{"formula": "tetragonal CuAmOS", "sg": "P4/nmm, no. 129", "xc": "r²SCAN", "energy above hull [meV/atom]": 2, "cohesive energy [eV/atom]": 4.91, "states at Fermi level [per eV per atom]": 0.41, "unenhanced Sommerfeld coefficient [mJ/(mol K²)]": 3.92, "density [g/cm³]": 9.29, "formation energy with spin-orbit coupling [eV/atom]": -1.959}
{"formula": "orthorhombic CoRh6Ir5", "sg": "Immm, no. 71", "xc": "r²SCAN", "energy above hull [meV/atom]": 25, "cohesive energy [eV/atom]": 6.09, "states at Fermi level [per eV per atom]": 1.06, "unenhanced Sommerfeld coefficient [mJ/(mol K²)]": 30.0, "density [g/cm³]": 16.5, "formation energy with spin-orbit coupling [eV/atom]": -0.015}
{"formula": "orthorhombic Sr2Au2Ge3", "sg": "Cmcm, no. 63", "xc": "r²SCAN", "energy above hull [meV/atom]": 66, "cohesive energy [eV/atom]": 3.74, "states at Fermi level [per eV per atom]": 0.28, "unenhanced Sommerfeld coefficient [mJ/(mol K²)]": 4.69, "density [g/cm³]": 8.11, "formation energy with spin-orbit coupling [eV/atom]": -0.595}
{"formula": "LiBeB14", "sg": "Imma", "xc": "r²SCAN", "energy above hull [meV/atom]": 7, "cohesive energy [eV/atom]": 5.87, "states at Fermi level [per eV per atom]": 0.15, "unenhanced Sommerfeld coefficient [mJ/(mol K²)]": 5.6, "density [g/cm³]": 2.35}
{"formula": "monoclinic Sr3Pd3Al", "sg": "C2/m, no. 12", "xc": "r²SCAN", "energy above hull [meV/atom]": 28, "cohesive energy [eV/atom]": 3.68, "states at Fermi level [per eV per atom]": 0.46, "unenhanced Sommerfeld coefficient [mJ/(mol K²)]": 7.56, "density [g/cm³]": 5.61}
{"formula": "hexagonal TmCuAl", "sg": "P-62m, no. 189", "xc": "r²SCAN", "energy above hull [meV/atom]": 0.0, "states at Fermi level [per eV per atom]": 0.56, "unenhanced Sommerfeld coefficient [mJ/(mol K²)]": 3.99, "density [g/cm³]": 7.90}
{"formula": "orthorhombic Sc2Sn5", "sg": "Pmmn, no. 59", "xc": "r²SCAN", "energy above hull [meV/atom]": 14, "cohesive energy [eV/atom]": 3.87, "states at Fermi level [per eV per atom]": 0.39, "unenhanced Sommerfeld coefficient [mJ/(mol K²)]": 6.44, "density [g/cm³]": 6.71, "formation energy with spin-orbit coupling [eV/atom]": -0.391}
{"formula": "hexagonal Ti4GaSiN2", "sg": "P-6m2, no. 187", "xc": "r²SCAN", "energy above hull [meV/atom]": 45, "cohesive energy [eV/atom]": 5.79, "states at Fermi level [per eV per atom]": 0.47, "unenhanced Sommerfeld coefficient [mJ/(mol K²)]": 8.96, "density [g/cm³]": 5.23}
{"formula": "tetragonal Y5Sc3", "sg": "P4mm, no. 99", "xc": "r²SCAN", "energy above hull [meV/atom]": 81, "cohesive energy [eV/atom]": 4.00, "states at Fermi level [per eV per atom]": 0.94, "unenhanced Sommerfeld coefficient [mJ/(mol K²)]": 17.68, "density [g/cm³]": 3.98}
{"formula": "tetragonal La6Co13Pb", "sg": "I4/mcm, no. 140", "xc": "r²SCAN", "energy above hull [meV/atom]": 14, "cohesive energy [eV/atom]": 4.51, "states at Fermi level [per eV per atom]": 0.63, "unenhanced Sommerfeld coefficient [mJ/(mol K²)]": 29.6, "density [g/cm³]": 7.83, "formation energy with spin-orbit coupling [eV/atom]": -0.125}
{"formula": "ScZnAlGe2", "sg": "P3m1", "xc": "r²SCAN", "energy above hull [meV/atom]": 0.0, "cohesive energy [eV/atom]": 3.78, "states at Fermi level [per eV per atom]": 0.17, "unenhanced Sommerfeld coefficient [mJ/(mol K²)]": 2.00, "density [g/cm³]": 4.97}
{"formula": "monoclinic Ti4V2Ge3C3", "sg": "C2/c, no. 15", "xc": "r²SCAN", "energy above hull [meV/atom]": 5, "cohesive energy [eV/atom]": 5.99, "states at Fermi level [per eV per atom]": 0.48, "unenhanced Sommerfeld coefficient [mJ/(mol K²)]": 13.4, "density [g/cm³]": 5.97}
{"formula": "Zr2PdZn", "sg": "P4/mmm", "xc": "r²SCAN", "energy above hull [meV/atom]": 59, "cohesive energy [eV/atom]": 4.68, "states at Fermi level [per eV per atom]": 0.78, "unenhanced Sommerfeld coefficient [mJ/(mol K²)]": 7.40, "density [g/cm³]": 7.98}
{"formula": "rhombohedral Sc4SeS2", "sg": "R-3m, no. 166", "xc": "r²SCAN", "energy above hull [meV/atom]": 33, "cohesive energy [eV/atom]": 5.23, "states at Fermi level [per eV per atom]": 0.46, "unenhanced Sommerfeld coefficient [mJ/(mol K²)]": 7.49, "density [g/cm³]": 3.87}
{"formula": "MnFe3Co8Ga4", "sg": "R-3m", "xc": "r²SCAN", "energy above hull [meV/atom]": 0.0, "cohesive energy [eV/atom]": 4.40, "states at Fermi level [per eV per atom]": 0.42, "unenhanced Sommerfeld coefficient [mJ/(mol K²)]": 15.8, "density [g/cm³]": 8.85}
{"formula": "tetragonal Mg3Pd12Cu", "sg": "P4/mmm, no. 123", "xc": "r²SCAN", "energy above hull [meV/atom]": 14, "cohesive energy [eV/atom]": 4.00, "states at Fermi level [per eV per atom]": 0.95, "unenhanced Sommerfeld coefficient [mJ/(mol K²)]": 36.0, "density [g/cm³]": 9.84}
{"formula": "cubic VCrMnGe", "sg": "F-43m, no. 216", "xc": "r²SCAN", "energy above hull [meV/atom]": 77, "cohesive energy [eV/atom]": 3.97, "states at Fermi level [per eV per atom]": 0.51, "unenhanced Sommerfeld coefficient [mJ/(mol K²)]": 4.80, "density [g/cm³]": 7.74}
{"formula": "orthorhombic Pt2InSn", "sg": "Pmmn, no. 59", "xc": "r²SCAN", "energy above hull [meV/atom]": 0.0, "cohesive energy [eV/atom]": 4.88, "states at Fermi level [per eV per atom]": 0.34, "unenhanced Sommerfeld coefficient [mJ/(mol K²)]": 3.20, "density [g/cm³]": 12.76, "formation energy with spin-orbit coupling [eV/atom]": -0.591}
{"formula": "orthorhombic VWIr2", "sg": "Cmmm, no. 65", "xc": "r²SCAN", "energy above hull [meV/atom]": 38, "cohesive energy [eV/atom]": 7.14, "states at Fermi level [per eV per atom]": 0.73, "unenhanced Sommerfeld coefficient [mJ/(mol K²)]": 6.84, "density [g/cm³]": 17.94, "formation energy with spin-orbit coupling [eV/atom]": -0.412}
{"formula": "Sr3Au2Sn4", "sg": "C2/m", "xc": "r²SCAN", "energy above hull [meV/atom]": 45, "cohesive energy [eV/atom]": 3.51, "states at Fermi level [per eV per atom]": 0.40, "unenhanced Sommerfeld coefficient [mJ/(mol K²)]": 8.37, "density [g/cm³]": 7.25, "formation energy with spin-orbit coupling [eV/atom]": -0.706}
{"formula": "ScTiNiIr", "sg": "F-43m", "xc": "r²SCAN", "energy above hull [meV/atom]": 51, "cohesive energy [eV/atom]": 5.84, "states at Fermi level [per eV per atom]": 0.60, "unenhanced Sommerfeld coefficient [mJ/(mol K²)]": 5.68, "density [g/cm³]": 9.39, "formation energy with spin-orbit coupling [eV/atom]": -0.716}
{"formula": "tetragonal ScHfFeRh", "sg": "P4mm, no. 99", "xc": "r²SCAN", "energy above hull [meV/atom]": 86, "cohesive energy [eV/atom]": 5.67, "states at Fermi level [per eV per atom]": 0.28, "unenhanced Sommerfeld coefficient [mJ/(mol K²)]": 2.64, "density [g/cm³]": 9.86, "formation energy with spin-orbit coupling [eV/atom]": -0.552}
{"formula": "trigonal Ni2Ge", "sg": "P-3m1, no. 164", "xc": "r²SCAN", "energy above hull [meV/atom]": 111, "cohesive energy [eV/atom]": 4.55, "states at Fermi level [per eV per atom]": 0.56, "unenhanced Sommerfeld coefficient [mJ/(mol K²)]": 3.96, "density [g/cm³]": 8.93}
{"formula": "orthorhombic La2GeSi3", "sg": "Fmmm, no. 69", "xc": "r²SCAN", "energy above hull [meV/atom]": 51, "cohesive energy [eV/atom]": 4.96, "states at Fermi level [per eV per atom]": 0.66, "unenhanced Sommerfeld coefficient [mJ/(mol K²)]": 9.30, "density [g/cm³]": 5.39}